DFT results

Calculations on ordered Mg0.8Cd0.2Te (R3m, rhombohedral) with HSE06 hybrid DFT yield a 300 K lattice thermal conductivity (LTC) along a from the Peierls–Boltzmann equation using HSE06 of 9.10 W/mK, a bb component of the lattice thermal conductivity tensor at 300 K (BTE with HSE06 force constants) of 9.10 W/mK, a κL,c (300 K, BTE, HSE06) of 5.64 W/mK, a HSE06 BTE mean free path Λ50 at 50% thermal conductivity accumulation at 300 K of 114.0 nm, a κL,avg (300 K, isotopically pure, BTE, HSE06) of 8.23 W/mK and a Γ_4ph/Γ_total of heat-carrying modes (300 K, BTE, HSE06) of 19.8 %.